Simulation summary

We ran r²SCAN on monoclinic LaAg$_2$O$_4$ (lanthanum silver oxide) (space group C2/c, no. 15) and found that its phonon entropy at 50 K is 14.0 J/(mol K), its phonon entropy at 100 K is 48.3 J/(mol K), its phonon entropy at 200 K is 114.8 J/(mol K), its phonon entropy at 298 K is 168.7 J/(mol K), its phonon entropy at 600 K is 278.6 J/(mol K) and its phonon entropy at 1000 K is 365.4 J/(mol K). When orthorhombic Cu$_3$AsSe$_2$S$_2$ (space group Fmm2, no. 42) is calculated with r²SCAN, the phonon entropy at 50 K is 36.0 J/(mol K), the phonon entropy at 100 K is 100.8 J/(mol K), the phonon entropy at 200 K is 206.4 J/(mol K), the phonon entropy at 298 K is 279.2 J/(mol K), the phonon entropy at 600 K is 413.6 J/(mol K) and the phonon entropy at 1000 K is 514.4 J/(mol K). When monoclinic LiGaI$_3$ (lithium gallium iodide) (space group P2$_1$/m, no. 11) is calculated with r2SCAN+rVV10, the phonon entropy at 50 K is 51.5 J/(mol K), the phonon entropy at 100 K is 108.5 J/(mol K), the phonon entropy at 200 K is 183.0 J/(mol K), the phonon entropy at 298 K is 230.5 J/(mol K), the phonon entropy at 600 K is 316.0 J/(mol K) and the phonon entropy at 1000 K is 379.5 J/(mol K). When hexagonal Ni$_2$ZrSb (nickel zirconium antimonide) (space group P6$_3$/mmc, no. 194) is calculated with r²SCAN, the phonon entropy at 50 K is 12.0 J/(mol K), the phonon entropy at 100 K is 45.2 J/(mol K), the phonon entropy at 200 K is 100.4 J/(mol K), the phonon entropy at 298 K is 137.2 J/(mol K), the phonon entropy at 600 K is 205.2 J/(mol K) and the phonon entropy at 1000 K is 255.6 J/(mol K). We ran r2SCAN+rVV10 on triclinic CuV$_2$F$_{12}$ (copper vanadium fluoride) (space group P$\bar{1}$, no. 2) and found that its phonon entropy at 50 K is 34 J/(mol K), its phonon entropy at 100 K is 105 J/(mol K), its phonon entropy at 200 K is 240 J/(mol K), its phonon entropy at 298 K is 350 J/(mol K), its phonon entropy at 600 K is 578 J/(mol K) and its phonon entropy at 1000 K is 760 J/(mol K). When cubic InGa$_7$Sb$_8$ (indium gallium antimonide) (space group F$\bar{4}$3m, no. 216) is calculated with r2SCAN+rVV10, the phonon entropy at 50 K is 98 J/(mol K), the phonon entropy at 100 K is 245 J/(mol K), the phonon entropy at 200 K is 469 J/(mol K), the phonon entropy at 298 K is 618 J/(mol K), the phonon entropy at 600 K is 890 J/(mol K) and the phonon entropy at 1000 K is 1093 J/(mol K). When CaMgF4 (space group C2/c) is calculated with r²SCAN, the phonon entropy at 50 K is 4.8 J/(mol K), the phonon entropy at 100 K is 27.0 J/(mol K), the phonon entropy at 200 K is 82.2 J/(mol K), the phonon entropy at 298 K is 128.4 J/(mol K), the phonon entropy at 600 K is 223.2 J/(mol K) and the phonon entropy at 1000 K is 297.6 J/(mol K). When FeS2O6 (space group P-1) is calculated with r2SCAN+U, the phonon entropy at 50 K is 15.3 J/(mol K), the phonon entropy at 100 K is 50.4 J/(mol K), the phonon entropy at 200 K is 117.0 J/(mol K), the phonon entropy at 298 K is 171.0 J/(mol K), the phonon entropy at 600 K is 292.5 J/(mol K) and the phonon entropy at 1000 K is 396.0 J/(mol K). When Aurivillius-phase lead bismuth niobate (PbBi2Nb2O9) (space group Cmc2$_1$, no. 36) is calculated with r²SCAN, the phonon entropy at 50 K is 43 J/(mol K), the phonon entropy at 100 K is 116 J/(mol K), the phonon entropy at 200 K is 249 J/(mol K), the phonon entropy at 298 K is 353 J/(mol K), the phonon entropy at 600 K is 570 J/(mol K) and the phonon entropy at 1000 K is 741 J/(mol K). We ran r2SCAN+rVV10 on monoclinic BaGdCl$_5$ (barium gadolinium chloride) (space group C2/c, no. 15) and found that its phonon entropy at 50 K is 34.3 J/(mol K), its phonon entropy at 100 K is 97.3 J/(mol K), its phonon entropy at 200 K is 195.3 J/(mol K), its phonon entropy at 298 K is 260.4 J/(mol K), its phonon entropy at 600 K is 379.4 J/(mol K) and its phonon entropy at 1000 K is 467.6 J/(mol K). When triclinic Nd$_2$As$_4$O$_9$ (space group P$\bar{1}$, no. 2) is calculated with r²SCAN, the phonon entropy at 50 K is 38 J/(mol K), the phonon entropy at 100 K is 110 J/(mol K), the phonon entropy at 200 K is 243 J/(mol K), the phonon entropy at 298 K is 350 J/(mol K), the phonon entropy at 600 K is 576 J/(mol K) and the phonon entropy at 1000 K is 759 J/(mol K). We ran r²SCAN on DyCu4Al8 (space group I4/mmm) and found that its phonon entropy at 50 K is 21 J/(mol K), its phonon entropy at 100 K is 94 J/(mol K), its phonon entropy at 200 K is 243 J/(mol K), its phonon entropy at 298 K is 355 J/(mol K), its phonon entropy at 600 K is 569 J/(mol K) and its phonon entropy at 1000 K is 732 J/(mol K).